Simulation summary

formula; symmetry; theory; hole Fermi surface complexity factor (HSE06); HSE06 hole effective mass along the lightest direction [m₀]; largest eigenvalue of the HSE06 hole effective mass tensor [m₀]; smallest HSE06-calculated vertical energy distance from the hole band to the next band near the VB edge [eV]; assured N_v*K* for holes (HSE06); assured DOS mass m_d* for holes from HSE06 [m₀]
IrS2; Pnma; DFT-HSE06; 3.5; 1.12; 3.73; 0.02; 3.5; 3.70